DFT results

[r²SCAN+U] monoclinic ErNi2ScO5 (P2_1/c): unit cell volume (36 atoms) = 384.1 Å³, volume per atom = 10.67 Å³